We ran r2SCAN+rVV10 on Ba1 Bi2 F12 in No. 2 and found that its highest phonon frequency is 617 cm-1, its highest longitudinal phonon frequency at gamma is 617 cm-1, its mean phonon frequency is 258 cm-1, its Debye temperature of the mean phonon frequency is 496 K, its widest phonon gap is 156 cm-1 and its zero point energy is 48.1 meV/atom.
When In vacancy in In6MoO12 in R-3 (in the growth that favours it most) is calculated with r2SCAN with HSE06 band edges (remark: further charges may be stable), the formation energy with Fermi level in mid gap is 4.38 eV.
When an O vacancy (VO) in Ba1 Mo4 O16 P2 in No. 121 (8i site at (0.13, 0.13, 0.59)) is calculated with r2SCAN with HSE06 band edges, the zero phonon line (electron capture at charge +1) is 2.04 eV, the relaxation energy (electron capture at charge +1) is 0.90 eV, the mean phonon energy (electron capture at charge +1) is 71 meV, the lower bound on the Huang Rhys factor (electron capture at charge +1) is 12.6, the classical barrier to nonradiative capture (electron capture at charge +1) is 0.36 eV and the emission peak if radiative (electron capture at charge +1) is 1.13 eV.
We ran r2SCAN+rVV10 on the (110) surface of AgMg2GaTe4 in I-42m (ending in AgGaTe2 over Te, from the bulk band edges) and found that its surface ionization energy is 5.7 eV.
We ran GGA-PBEsol on Ge2 Ta2 Ti1 Zr1 in No. 107 and found that its bulk modulus is 159 GPa.
We ran BEEF-vdW on Fe4 Ni2 Pd1 in No. 2 and found that its net magnetic moment is 1.8 μB/atom.
When Bi1 Ca2 Mg1 N1 in No. 123 is calculated with optPBE-vdW (remark: without LO-TO splitting), the highest zone-center phonon frequency is 404 cm-1.
We ran r2SCAN+U on 2H-CuFeO2 in P63/mmc and found that its density is 5.48 g/cm³ and its energy above competing phases is 7 meV/atom. In experiments on CuFeO2 (delafossite, R-3m), the density is 5.503 g/cm³ (calculated from lattice constants, X-ray cell).
When erbium orthoniobate in No. 15 is calculated with r2SCAN meta-GGA, the electrons per atom (filled shells, Er 5d) is 1.1, the band centre from the valence band top (filled shells, Er 5d) is -2.96 eV, the electrons per atom (filled shells, Nb 4d) is 2.5, the band centre from the valence band top (filled shells, Nb 4d) is -3.47 eV, the electrons per atom (filled shells, O 2p) is 4.8 and the band centre from the valence band top (filled shells, O 2p) is -2.17 eV.
We ran MACE-MPA-0 (machine-learned potential) on Ba1 Hf3 S8 Sr1 in No. 8 and found that its volume is 27 Å³/atom.
When Ni1 Rh2 Zr1 in No. 123 is calculated with r2SCAN meta-GGA, the formation energy is -0.6 eV/atom.
We ran GGA-PBEsol on B3 C1 Hf2 in No. 44 (fixed Y2B3C cell) (remark: without LO-TO splitting) and found that its highest zone-center phonon frequency is 748 cm-1.
We ran MACE-MPA-0 (machine-learned potential) on Mo1 Ta2 W2 in No. 166 and found that its volume is 17 Å³/atom.
We ran r2SCAN meta-GGA on Ge1 Na1 Se5 Sr5 in No. 5 (spin-paired calculation) and found that its formation energy is -2.0 eV/atom.
When La1 Sr4 Zn5 in No. 123 is calculated with r2SCAN meta-GGA, the states at the Fermi level is 0.67 per eV per atom.
We ran r2SCAN+rVV10 on RbAgYBr5 in C2/c and found that its field gradient Vzz (Rb) is -3.46 ×10²¹ V/m², its field gradient's asymmetry (Rb) is 0.82, its quadrupole coupling size (Rb) is 11.2 MHz, its highest NQR line (Rb) is 6.18 MHz, its field gradient Vzz (Ag) is -3.55 ×10²¹ V/m² and its field gradient's asymmetry (Ag) is 0.87.
We ran r2SCAN meta-GGA on bandylite (Cu[B(OH)4]Cl) (remark: without LO-TO splitting) and found that its highest zone-center phonon frequency is 3567 cm-1.
We ran r2SCAN meta-GGA on Ca3 Cu4 in No. 63 and found that its interband ε2 (0.5 eV) is 100, its interband ε2 (0.75 eV) is 55, its interband ε2 (1 eV) is 40, its interband ε2 (1.25 eV) is 27, its interband ε2 (1.5 eV) is 16 and its interband ε2 (2 eV) is 9.0.
When Au13 Cu2 Ni1 in No. 139 is calculated with r2SCAN meta-GGA, the density is 17.34 g/cm³, the energy above competing phases is 38 meV/atom, the cohesive energy is 3.54 eV/atom and the states at Fermi level is 0.34 per eV per atom.
We ran PET-MAD-S 1.6 (machine-learned potential) on Se1 Te1 Zn2 in No. 160 and found that its lowest optical phonon at the zone centre (negative if imaginary) is 40.29 cm⁻¹.
When conduction electrons in double perovskite LiLa2NbO6 is calculated with r2SCAN with spin–orbit coupling, the highest power factor over relaxation time (300 K) is 7.7 ×10¹⁰ W/(m K² s), the highest power factor over relaxation time (600 K) is 15 ×10¹⁰ W/(m K² s) and the highest power factor over relaxation time (900 K) is 17 ×10¹⁰ W/(m K² s).
We ran r2SCAN+rVV10 with HSE06 band edges on Bi2MoO6(110) with a Sr2Sn(001) overlayer and found that its valence offset (film less substrate) is 3.17 eV and its conduction offset (film less substrate) is 0.65 eV.
When F6 Li2 V1 in No. 136 (temp. 300 K) is calculated with r2SCAN+U, the lattice thermal conductivity (a) is 2.9 W/(m K), the lattice thermal conductivity (b) is 2.9 W/(m K) and the lattice thermal conductivity (c) is 2.4 W/(m K).
We ran HSE06 hybrid DFT on K2 Nb1 O6 Ta1 in No. 160 and found that its mean electron effective mass is 0.60 m_e.
When Ga2 S2 Se1 in No. 44 is calculated with r2SCAN meta-GGA, the mean Bader basin volume (Ga) is 13.3 Å³, the mean Bader basin volume (Se) is 32.6 Å³ and the mean Bader basin volume (S) is 27.8 Å³.
We ran r2SCAN meta-GGA on C2 Ce1 Co1 in No. 9 and found that its electrons per atom (filled shells, C 2p) is 3.1 and its band centre from the Fermi level (filled shells, C 2p) is -5.10 eV.
We ran r2SCAN meta-GGA on Ba2 Ca1 in No. 166 and found that its colour CIELAB (L*) is 80, its colour CIELAB (a*) is 3, its colour CIELAB (b*) is -3 and its colour CIELAB (C*) is 4.
When Li5HF4 in R-3m is calculated with HSE06 hybrid DFT, the computed smallest direct gap is 7.085 eV and the hole mass (harmonic mean over directions) is 1.422 m_e.
We ran r2SCAN meta-GGA on Mg2 Rh1 Si2(001) in No. 12 and found that its work function is 4.4 eV.
We ran r2SCAN meta-GGA on Co1 Ge3 Sc1(111) in No. 65 (spin-paired calculation) and found that its work function is 4.2 eV.
When the Ti-Sr pair (TiHf–SrHf) in ferroelectric orthorhombic hafnium dioxide is calculated with HSE06 hybrid DFT (remark: the host may rearrange around Sr_Hf–Ti_Hf(+1); the host may rearrange around Sr_Hf(+1)), the binding energy (positive if they attract) (Sr_Hf(+1) + Ti_Hf(0) → Sr_Hf–Ti_Hf(+1)) is 0.67 eV.
When Sc2ZrTiAu8 in I4/mmm is calculated with r2SCAN meta-GGA, the formation energy is -0.7 eV/atom.